Task: estimate the r2SCAN shifted to the HSE06 gap result for Tl2SeO4 (Pnma).
Answer: lowest photon energy with direct absorption coefficient α$_{dir}$ ≥ 1 μm⁻¹ 4.61 eV, calculated absorption edge offset above E$_{g}$ 0.05 eV, lowest photon energy with direct absorption coefficient α$_{dir}$ ≥ 10 μm⁻¹ 4.86 eV, direct-transition absorption coefficient α(589 nm) 0.00 per μm and maximum theoretical PV efficiency for a 0.5-micrometer-thick absorber (direct absorption only) 0.0 %

Q: What does DD-RSH-CAM with r2SCAN's spin-orbit coupling give for arsenic trioxide (No. 63)?
A: The calculated E$_{g}$ is 7.48 eV.
Measurements on As4O6 (phase not stated) find a band gap of 4.0 eV (approximate value).

Task: estimate the HSE06 result for Cs2Li2SiS4 (P-1).
Answer: calculated E$_{g}$ 4.30 eV

Task: estimate the HSE06+SOC result for p-type carriers in Ba2 Ge1 Se4 (No. 11).
Answer: absolute Seebeck coefficient S(T = 600 K) at doping level N = 1e+18 cm⁻³ 592 μV/K, absolute Seebeck coefficient S(T = 600 K) at doping level N = 1e+19 cm⁻³ 394 μV/K, absolute Seebeck coefficient S(T = 600 K) at doping level N = 1e+20 cm⁻³ 206 μV/K and absolute Seebeck coefficient S(T = 600 K) at doping level N = 1e+21 cm⁻³ 61 μV/K

Task: estimate the PBEsol+D3 result for As1 Cl1 S1 (No. 11) (remark: without LO-TO splitting).
Answer: ω$_{max}$(Γ) 336 cm⁻¹

Q: What does r2SCAN give for Ca1 Cr1 La1 O6 Ti1 (No. 7)?
A: The bulk modulus B is 192 GPa.

Q: What does r2SCAN give for ordered Na$_{1.5}$Li$_{1.5}$ScF$_{6}$ (No. 230)?
A: The conduction-band effective mass is 39.00 m₀.

Q: What does BEEF-vdW give for TaCo2B4 (Immm)?
A: The density of states N(E) averaged over approximately E$_{F}$ ± 0.2 eV is 0.288 states/eV per atom.

Task: estimate the r2SCAN+rVV10 result for cubic ZnS (110) on ZnF$_{2}$ (110).
Answer: work per unit area to separate the interface into two free surfaces 0.750 J/m², minimum distance across the interface d$_{min}$ 1.93 Å and interface dipole potential step ΔV -0.488 eV

Q: What does PBEsol+SOC give for Cu3 Ni3 Pt2 (No. 69)?
A: The total magnetic moment per atom is 0.14 μB/atom.

Q: What does r2SCAN give for SrPdAl4 (Cmcm)?
A: The imaginary part of the dielectric constant due to interband transitions at 3 eV is 12 and the imaginary part of the dielectric constant due to interband transitions at 5 eV is 5.1.

Task: estimate the r2SCAN+U result for Ag2 F8 Ni3 (No. 12).
Answer: hole eff. mass (24° from [10$\bar{1}$]) 8.9 m₀, hole eff. mass (19° from [101]) 18 m₀ and hole effective mass along b 22 m₀